We ran DFT (PBEsol) on t-ZrO₂ (at p = 2.5 GPa) and found that its lowest zone-center optical phonon frequency (negative if imaginary) is 131.9 cm-1, its lattice thermal conductivity at 300 K, averaged over x, y and z is 6.633 W/m-K, its phonon thermal conductivity κph in the plane normal to c at 300 K is 7.407 W/m-K, its κL,c(300 K) is 5.085 W/m-K and its mean κ_lat of the monoisotopic crystal at T = 300 K is 6.663 W/m-K. When ZrO2 (tetragonal, P42/nmc) at ambient pressure is measured, the thermal conductivity is 2.5 W/(m K) (ceramic, 293 K, Y2O3-stabilised (Y-TZP)).
When Hf₃Ta₂V₂O₁₃ (C2/m) is calculated with DFT (PBE), the volumetric mass density is 7.68 g/cm³, the decomposition energy (negative if stable) is 107 meV atom⁻¹, the cohesion energy is 7.19 eV per atom and the density of states at the Fermi level is 0.16 per eV per atom.